First-principles data

inverse Heusler Fe2CoSi [F-43m, No. 216], (331) facet by r²SCAN → surface energy 2.46 J/m²
Sr4Sb2O [I4mm, No. 107], (100) facet, slab thickness = 4.9 Å by AM05 (remark: doubtful: it includes the strain energy of another functional's geometry) → surface energy 0.63 J/m²
Ba2Mn2As2O [C2/m, No. 12], (001) facet by r²SCAN → surface energy 0.48 J/m²
pyrite-type RhSe2 [Pa-3], (111) surface, ending in 3 Se over Se by r²SCAN → surface energy 0.61 J/m²
La2Ru2Ga2C [C2/m, No. 12], (100) facet, slab thickness = 12.9 Å by N12 (remark: doubtful: it includes the strain energy of another functional's geometry) → surface energy 1.71 J/m²
Ni2SnSb [P-6m2], (11-20) surface, 9.8 Å film by r²SCAN+rVV10 → surface energy 1.51 J/m²
HfTi2O6 [P-31m, No. 162], (11-22) facet by r²SCAN → surface energy 1.19 J/m²
Nb2WCoB3 [Cmcm, No. 63], (113) facet by r²SCAN → surface energy 3.26 J/m²
Hg2As3Br [C2/c], (100) surface, 8.0 Å film by GGA-PBEsol → surface energy 0.32 J/m²
Rb3AlO3 [C2/m, No. 12], (110) facet by r²SCAN → surface energy 0.41 J/m²
Sc5Rh4Sn [P4/mmm], (110) surface, 8.9 Å film by GGA-PBEsol → surface energy 1.60 J/m²
HfV6Ge6 [P6/mmm, No. 191], (10-11) facet, slab thickness = 3.9 Å by PET-MAD-S 1.6 (machine-learned potential) → surface energy 1.89 J/m²